[DFT (r2SCAN)] MgTa2B4C (P6_3/mmc): ρ = 9.34 g/cm^3, cohesive energy Ec = 6.80 eV atom⁻¹, DOS at the Fermi level = 0.10 per eV per atom
[r2SCAN+rVV10] C1b MgAgAs: ρ = 5.61 g/cm^3, decomposition energy ΔEd (compound minus competing phases) = 68 meV atom⁻¹, cohesive energy Ec = 3.05 eV atom⁻¹
[DFT (r2SCAN)] tantalum(IV) oxide (P2_1/c): ρ = 10.10 g/cm^3, decomposition energy ΔEd (compound minus competing phases) = 39 meV atom⁻¹, cohesive energy Ec = 7.36 eV atom⁻¹ [experiment: TaO2 (phase not stated): density = 10 g/cm³ (tetragonal)]
[DFT (r2SCAN)] MgRuCuGa (F-43m): ρ = 7.80 g/cm^3, cohesive energy Ec = 3.84 eV atom⁻¹, DOS at the Fermi level = 0.41 per eV per atom
[DFT (r2SCAN)] CeFeGe3 (I4mm): ρ = 7.40 g/cm^3, decomposition energy ΔEd (compound minus competing phases) = 18 meV atom⁻¹, cohesive energy Ec = 4.48 eV atom⁻¹, DOS at the Fermi level = 0.50 per eV per atom
[DFT (r2SCAN)] TlCl (Fm-3m): ρ = 5.98 g/cm^3, cohesive energy Ec = 2.86 eV atom⁻¹ [experiment: density = 6.37 g/cm³ (NaCl structure); TlCl (Pm-3m): cohesive energy = 2.6 eV per atom]
[r2SCAN+rVV10] SrS5O16 (P1): ρ = 2.66 g/cm^3, decomposition energy ΔEd (compound minus competing phases) = 37 meV atom⁻¹, cohesive energy Ec = 4.38 eV atom⁻¹
[optB86b-vdW] cesium hexabromopalladate (P-3m1): ρ = 4.76 g/cm^3, decomposition energy ΔEd (compound minus competing phases) = 48 meV atom⁻¹
[DFT (r2SCAN)] MgNi6 (R-3): ρ = 7.93 g/cm^3, decomposition energy ΔEd (compound minus competing phases) = 75 meV atom⁻¹, cohesive energy Ec = 4.23 eV atom⁻¹, DOS at the Fermi level = 0.96 per eV per atom
[DFT (r2SCAN)] Ra3FeO5 (I422): ρ = 7.98 g/cm^3, decomposition energy ΔEd (compound minus competing phases) = -8 meV atom⁻¹, cohesive energy Ec = 4.98 eV atom⁻¹
[r2SCAN+U] V3Tc2F15 (R32): ρ = 3.44 g/cm^3, decomposition energy ΔEd (compound minus competing phases) = 28 meV atom⁻¹, DOS at the Fermi level = 0.19 per eV per atom
[DFT (r2SCAN)] ScCuSi (P6_3mc): ρ = 4.83 g/cm^3, decomposition energy ΔEd (compound minus competing phases) = -47 meV atom⁻¹, cohesive energy Ec = 4.89 eV atom⁻¹, DOS at the Fermi level = 0.12 per eV per atom [experiment: ScCuSi (TiNiSi type, Pnma): density = 4.81 g/cm³ (X-ray density, X-ray diffraction)]
[DFT (r2SCAN)] Zr4RhSi4 (C2/m): ρ = 6.25 g/cm^3, decomposition energy ΔEd (compound minus competing phases) = -3 meV atom⁻¹, cohesive energy Ec = 6.25 eV atom⁻¹, DOS at the Fermi level = 0.31 per eV per atom
[DFT (r2SCAN)] Lu3PdZn2In3 (P-62m): ρ = 9.73 g/cm^3, cohesive energy Ec = 3.64 eV atom⁻¹, DOS at the Fermi level = 0.42 per eV per atom
[DFT (r2SCAN)] Sr6Si2C (I4/m): ρ = 3.42 g/cm^3, decomposition energy ΔEd (compound minus competing phases) = 256 meV atom⁻¹, cohesive energy Ec = 3.16 eV atom⁻¹, DOS at the Fermi level = 0.48 per eV per atom
[DFT (r2SCAN)] Hf2NiGa8 (P4/mmm): ρ = 9.07 g/cm^3, decomposition energy ΔEd (compound minus competing phases) = 30 meV atom⁻¹, cohesive energy Ec = 4.01 eV atom⁻¹, DOS at the Fermi level = 0.28 per eV per atom
[r2SCAN+rVV10] CsY4Se5 (P-6m2): ρ = 5.50 g/cm^3, decomposition energy ΔEd (compound minus competing phases) = 8 meV atom⁻¹, cohesive energy Ec = 5.20 eV atom⁻¹, DOS at the Fermi level = 0.24 per eV per atom
[DFT (r2SCAN)] lanthanum gallium oxide (I4/mcm): ρ = 7.26 g/cm^3, decomposition energy ΔEd (compound minus competing phases) = 6 meV atom⁻¹, cohesive energy Ec = 6.02 eV atom⁻¹ [experiment: LaGaO3 (perovskite, Pnma): density = 7.208 g/cm³ (from unit-cell volume)]
[DFT (r2SCAN)] sodium metaborate (I-42d): ρ = 3.24 g/cm^3, decomposition energy ΔEd (compound minus competing phases) = 75 meV atom⁻¹, cohesive energy Ec = 5.60 eV atom⁻¹ [experiment: NaBO2 (phase not stated): density = 2.46 g/cm³ (298 K, hexagonal crystals)]
[DFT (PBEsol)] LiSr2RhH6 (P4/mmm): ρ = 4.53 g/cm^3, DOS at the Fermi level = 0.09 per eV per atom
[DFT (r2SCAN)] MnZnGe (Pnma): ρ = 6.68 g/cm^3, decomposition energy ΔEd (compound minus competing phases) = 100 meV atom⁻¹, cohesive energy Ec = 2.87 eV atom⁻¹, DOS at the Fermi level = 0.22 per eV per atom
[r2SCAN+rVV10] Sc4NCl6 (Pbam): ρ = 2.83 g/cm^3, decomposition energy ΔEd (compound minus competing phases) = 6 meV atom⁻¹, cohesive energy Ec = 5.00 eV atom⁻¹, DOS at the Fermi level = 0.40 per eV per atom
[DFT (r2SCAN)] YCu2BS4 (I-42m): ρ = 4.49 g/cm^3, cohesive energy Ec = 4.71 eV atom⁻¹
[r2SCAN+rVV10] dicopper oxide (Pn-3m): ρ = 6.28 g/cm^3, decomposition energy ΔEd (compound minus competing phases) = 39 meV atom⁻¹, cohesive energy Ec = 4.19 eV atom⁻¹ [experiment: density = 6 g/cm³ (cubic), cohesive energy = 3.7721 eV per atom (0 K)]